Simulation summary

- Os4FeGa5 in P4/mmm: r2SCAN conventional cell volume (Z = 1) 136.0 Å³
- orthorhombic Sm4GaSbS9 in Aea2: vdW-DF3-opt2 unit cell volume (Z = 8) 2696 Å³
- Ba<sub>5</sub>CdPbPd in Fmmm, orthorhombic: r2SCAN cell volume V (Z = 8) 2636 Å³
- Au<sub>2</sub>S<sub>2</sub>Sr in I4<sub>1</sub>/amd, tetragonal: r2SCAN+rVV10 unit cell volume (Z = 4) 474.4 Å³
- tetragonal O<sub>3</sub>SrTi: PET-OMat-S (machine-learned potential) volume of the conventional unit cell 244.7 Å³, number of atoms in the cell 20
- Co2NiPt in I4/mmm: EAM (force field) cell volume 93.93 Å³, number of formula units Z 2, volume per atom 11.74 Å³
- YSc2In2N5 in C2/m: PBEsol unit cell volume (20 atoms) 246.9 Å³
- cubic AlAs: r2SCAN unit cell volume 183.1 Å³, number of atoms in the cell 8, volume per atom 22.88 Å³
- GeHgRb<sub>2</sub>Se<sub>4</sub> in I-42m, tetragonal: PBEsol unit cell volume (16 atoms) 463.0 Å³
- Na2VI3F in Immm: HSEsol unit cell volume 388.8 Å³, number of atoms in the cell 14, volume per atom 27.77 Å³
- Co2WSi2 in Fmmm: LDA unit cell volume (Z = 4) 237.3 Å³
- ordered KI<sub>1.5</sub>Br<sub>0.5</sub> in C2/m, monoclinic: r2SCAN+rVV10 cell volume V (12 atoms) 476.2 Å³
- C<sub>2</sub>Ca in I4/mmm, tetragonal: PBE cell volume V (6 atoms) 96.44 Å³
- S<sub>3</sub>SbTl<sub>3</sub> in R3m, rhombohedral: HSE06 volume of the conventional unit cell (hexagonal axes, 21 atoms) 632.5 Å³, volume per atom 30.12 Å³
- Al<sub>8</sub>CuRhW<sub>2</sub> in P312, trigonal: LDA unit cell volume (Z = 1) 172.3 Å³
- wurtzite GaSb in P63mc: MACE-MPA-0+D3(BJ) (machine-learned potential) cell volume 114.5 Å³, number of formula units Z 2, volume per atom 28.63 Å³
- Cd<sub>3</sub>Hg<sub>2</sub>MgZn<sub>2</sub> in Amm2, orthorhombic: r2SCAN conventional cell volume 321.3 Å³, number of formula units Z 2, volume per atom 20.08 Å³
- LaB6 in Pm-3m: PBEsol unit-cell volume (Z = 1) 70.44 Å³, volume per atom 10.06 Å³
- LiCo2GaO4 in C2/m: PBEsol volume of the conventional unit cell (16 atoms) 150.6 Å³, volume per atom 9.416 Å³
- Ga<sub>4</sub>NP<sub>3</sub> in P-43m, cubic: LDA cell volume 138.5 Å³, number of atoms in the cell 8
- C<sub>4</sub>H<sub>2</sub>O<sub>4</sub>Pb in P2<sub>1</sub>/c, monoclinic: r2SCAN+rVV10 unit cell volume (Z = 4) 510.4 Å³
- Ge<sub>3</sub>MoP<sub>5</sub> in P23, cubic: r2SCAN+rVV10 volume of the conventional unit cell 1200 Å³, number of atoms in the cell 72, volume per atom 16.67 Å³
- GaMgO<sub>4</sub>Sc in R3m, rhombohedral: PET-OMat-S (machine-learned potential) volume of the conventional unit cell (hexagonal axes) 244.0 Å³, number of formula units Z 3, volume per atom 11.62 Å³
- CoF<sub>6</sub>K<sub>2</sub>Ni in P4/mmm, tetragonal: WC (remark: doubtful: a missing or small moment may come from starting with too little spin, or none) cell volume 123.8 Å³, number of atoms in the cell 10, volume per atom 12.38 Å³